Formula  Space group  Theory  Result
PON  P3₂  r2SCAN meta-GGA  cell volume V (9 atoms) 100.6 Å³
WAlSi  P4/nmm  r2SCAN meta-GGA  cell volume V 85.74 Å³; number of formula units Z 2; volume per atom 14.29 Å³